First-principles data

DFT (r2SCAN) predicts that Mg4Pt15Al [P4/mmm] has an interband ε2 (3 eV) of 12 and an interband ε2 (5 eV) of 5.8.
DFT (r2SCAN) gives ScPt5Al [P4/mmm] an interband ε2 (3 eV) of 21 and an interband ε2 (5 eV) of 8.5.
DFT (r2SCAN) predicts that Ti4C2SbS [P-6m2] has an interband ε2 (0.5 eV) of 53, an interband ε2 (0.75 eV) of 41, an interband ε2 (1 eV) of 37, an interband ε2 (1.25 eV) of 30, an interband ε2 (1.5 eV) of 26 and an interband ε2 (2 eV) of 18.
DFT (r2SCAN) predicts that ordered Zr0.25Ti0.75 [Pmmn, No. 59] has an interband ε2 (0.5 eV) of 49, an interband ε2 (0.75 eV) of 55, an interband ε2 (1 eV) of 50, an interband ε2 (1.25 eV) of 43, an interband ε2 (1.5 eV) of 32 and an interband ε2 (2 eV) of 30.
DFT (r2SCAN) gives Sc4GaGeN2 [P-6m2, No. 187] an interband ε2 (0.5 eV) of 27, an interband ε2 (0.75 eV) of 19, an interband ε2 (1 eV) of 26, an interband ε2 (1.25 eV) of 40, an interband ε2 (1.5 eV) of 18 and an interband ε2 (2 eV) of 11.
DFT (r2SCAN) gives Mg2Sb [P4/nmm, No. 129] an interband ε2 (0.5 eV) of 12, an interband ε2 (0.75 eV) of 12, an interband ε2 (1 eV) of 16, an interband ε2 (1.25 eV) of 15, an interband ε2 (1.5 eV) of 10 and an interband ε2 (2 eV) of 14.
DFT (r2SCAN) gives Sc2Ni2Al [C2/c, No. 15] an interband ε2 (0.5 eV) of 75, an interband ε2 (0.75 eV) of 51, an interband ε2 (1 eV) of 39, an interband ε2 (1.25 eV) of 30, an interband ε2 (1.5 eV) of 24 and an interband ε2 (2 eV) of 17.
DFT (r2SCAN) predicts that TiCrRhZn [F-43m] has an interband ε2 (3 eV) of 21 and an interband ε2 (5 eV) of 7.8.
DFT (r2SCAN) gives TlRa2SbO6 [Fm-3m, No. 225] an interband ε2 (3 eV) of 1.3 and an interband ε2 (5 eV) of 2.1.
DFT (r2SCAN) predicts that Ta2Nb4Si5 [Ibam] has an interband ε2 (0.5 eV) of 84, an interband ε2 (0.75 eV) of 49, an interband ε2 (1 eV) of 38, an interband ε2 (1.25 eV) of 33, an interband ε2 (1.5 eV) of 27 and an interband ε2 (2 eV) of 19.
DFT (r2SCAN) gives Nb12IrGa3 [Pmmm, No. 47] an interband ε2 (0.5 eV) of 148, an interband ε2 (0.75 eV) of 68, an interband ε2 (1 eV) of 51, an interband ε2 (1.25 eV) of 48, an interband ε2 (1.5 eV) of 38 and an interband ε2 (2 eV) of 32.
DFT (r2SCAN) predicts that YMgCu2Ge2 [P-3m1, No. 164] has an interband ε2 (0.5 eV) of 32, an interband ε2 (0.75 eV) of 17, an interband ε2 (1 eV) of 11, an interband ε2 (1.25 eV) of 10, an interband ε2 (1.5 eV) of 13 and an interband ε2 (2 eV) of 15.